With r2SCAN+rVV10, we obtain for Zn₂GeSe₄ (I-4, No. 82) a cell volume (Z = 2) of 327.6 Å³.
With vdW-DF-cx, we obtain for SeS (P3₂21, No. 154) a cell volume of 139.1 Å³, a number of formula units Z of 3 and a volume per atom of 23.19 Å³.